* Fe₅(PO₄)₄ (P-1): r2SCAN+U frequency of the lowest-lying optical mode 77 cm^-1